Compound  Space group  Functional  E above hull [meV per atom]  E_coh [eV atom⁻¹]  DOS at the Fermi level [per eV per atom]  Bare Sommerfeld coefficient [mJ/(mol K²)]  Volumetric mass density [g/cc]
Ga8 Ni1 Sc2  P4/mmm, No. 123  DFT-r2SCAN  0.0  3.71  0.29  7.5  6.56